Calculated properties

Formula  Method  Hole mobility from full matrix elements [cm²/(V s)]
chalcopyrite AlCuTe₂  full matrix elements in PBEsol, on HSE06's bands  410